Simulation summary

| crystal | symmetry | functional | remark | result |
|---|---|---|---|---|
| cubic barium fluoride | Fm-3m, #225 | PBEsol+D3 | - | frequency of the lowest Γ-point optical mode (negative values denote imaginary frequencies) 195.1 1/cm |
| GeNb12Sb2Sn | Fm-3, #202 | r2SCAN with the coupling to phonons | - | electronic specific heat coefficient γ calculated with r2SCAN 110.61 mJ/(mol K²) |
| Ni2Si2Zr | I4/mmm, #139 | PET-OMAD-S (machine-learned potential) | without LO-TO splitting | highest-frequency Γ mode without LO–TO splitting 492 1/cm |
| ordered Mg0.5Zn0.5F2 | I41md, #109 | GLLB-SC | doubtful | hole conductivity effective mass (directional harmonic mean) 2.952 m_0 |